{"formula": "Sr2Ru4Ge2AsP", "sg": "No. 38", "xc": "PBEsol", "unit cell volume [Å³]": 364.8, "number of atoms in the cell": 20, "volume per atom [Å³]": 18.24}
{"formula": "Zr3TiPt4", "sg": "No. 1", "xc": "PBEsol", "unit cell volume (8 atoms) [Å³]": 143.9}
{"formula": "rutile GeO2", "sg": "P42/mnm", "xc": "LDA", "volume of the conventional unit cell (6 atoms) [Å³]": 56.36}
{"formula": "Ge3Pb2C3", "sg": "No. 42", "xc": "HSE06", "unit cell volume [Å³]": 553.0, "number of formula units Z": 4}
{"formula": "Zr4PdGa", "sg": "No. 124", "xc": "r2SCAN", "cell volume [Å³]": 243.7, "number of formula units Z": 2}
{"formula": "Zn2GaGeI3", "sg": "No. 25", "xc": "r2SCAN", "cell volume [Å³]": 225.1, "number of formula units Z": 1}
{"formula": "Sc2Ni2SnTe", "sg": "C2", "xc": "PBE", "volume of the unit cell [Å³]": 693.0, "number of atoms in the cell": 36, "volume per atom [Å³]": 19.25}
{"formula": "LaCuIn5", "sg": "No. 123", "xc": "r2SCAN", "conventional cell volume [Å³]": 171.6, "number of atoms in the cell": 7}
{"formula": "SnGeSe2", "sg": "P4/mmm", "xc": "PBEsol", "unit cell volume [Å³]": 96.12, "number of formula units Z": 1, "volume per atom [Å³]": 24.03}
{"formula": "YScP2", "sg": "P4/mmm", "xc": "BLYP", "volume of the unit cell (4 atoms) [Å³]": 87.63}
{"formula": "AgGa2Al5", "sg": "No. 139", "xc": "r2SCAN", "volume of the unit cell (Z = 2) [Å³]": 261.3}
{"formula": "CaAl2O4", "sg": "P21/m", "xc": "r2SCAN", "unit cell volume (14 atoms) [Å³]": 144.6}
{"formula": "Cs2P3", "sg": "No. 69", "xc": "r2SCAN+rVV10", "conventional cell volume (Z = 8) [Å³]": 1401}
{"formula": "Fe15Ge13", "sg": "No. 166", "xc": "r2SCAN", "volume of the unit cell (hexagonal axes, 84 atoms) [Å³]": 1204, "volume per atom [Å³]": 14.33}
{"formula": "ZrRu2In", "sg": "No. 225", "xc": "LDA", "conventional cell volume [Å³]": 258.0, "number of atoms in the cell": 16}
{"formula": "Lu3TeS2Br3", "sg": "P21/m", "xc": "r2SCAN+D4", "volume of the unit cell (Z = 2) [Å³]": 544.5, "volume per atom [Å³]": 30.25}